{"compound": "BeTe", "space_group": "F-43m", "method": "PW91", "electron effective mass [electron masses]": 0.36}
{"compound": "InAlPAs", "space_group": "Pmm2", "method": "r2SCAN+D4", "electron effective mass [electron masses]": 0.30}
{"compound": "cubic VFeSb", "space_group": "F-43m, No. 216", "system": "on the lattice of NbFeSb", "method": "LDA (VWN)", "remark": "doubtful: the gap is so narrow that the bands may be inverted", "electron effective mass [electron masses]": 0.55}
{"compound": "hexagonal bismuth chloride", "space_group": "P6_3/m, No. 176", "method": "r²SCAN", "electron effective mass [electron masses]": 0.80}